DFT results

Q: What does Eliashberg theory (on r²SCAN's linear response, with PBEsol's spin-orbit correction) give for δ-tungsten carbide?
A: The Sommerfeld constant from r2SCAN with any spin-orbit coupling correction included is 0.75 mJ/(mol K²), the superconducting transition temperature from anisotropic Eliashberg theory in r2SCAN, including any correction for spin-orbit coupling is 0.0 K, the electron-phonon coupling constant λ is 0.16, the superconducting Tc within the isotropic approximation to Eliashberg theory is 0.0 K, the λ × mean-squared phonon energy from r2SCAN (SOC correction included, if any) is 547 meV² and the r2SCAN logarithmically averaged phonon energy ħω_log, with the spin-orbit coupling correction if any is 42.8 meV.
Measurements on it find a Sommerfeld coefficient of 0.79 mJ/(mol K²). Measurements on WC (B1, Fm-3m) find a superconducting temperature of 10 K (composition approximate).

Task: estimate the DFT (r2SCAN) result for hexagonal CoRu₇ in P6̄m2.
Answer: distance to the convex hull 77 meV atom⁻¹, atomization energy per atom 6.02 eV/atom, electronic density of states at the Fermi level N(EF) 0.98 per eV per atom, unenhanced Sommerfeld coefficient γ 18.40 mJ/(mol K²) and crystal density 12.07 g/cm3

Q: What does r²SCAN+rVV10, harmonic give for monoclinic sodium pertechnetate (NaTcO₄) in P2₁/c?
A: The r2SCAN ratio of the top to the bottom of the first phonon gap (1 if gapless) is 1.03, the zero-point energy (ZPE) calculated with r2SCAN is 69.3 meV atom⁻¹ and the r2SCAN phonon entropy Sph(298 K) is 146.4 J/(mol K).

Q: What does DFT (PBEsol) give for trigonal BaSr₂Te₃ in P3̄m1?
A: The minimum optical phonon frequency ω_min at the Γ point (imaginary modes negative) is 60.36 cm^-1, the mean coefficient of linear thermal expansion at T = 300 K is 14.55 ppm/°C, the linear thermal expansion coefficient perpendicular to the c axis at 300 K is 14.71 ppm/°C, the linear thermal expansivity along c at 300 K is 14.23 ppm/°C, the macroscopic Grüneisen parameter at 300 K is 1.399 and the constant-pressure heat capacity at 300 K is 149.82 J/(mol K).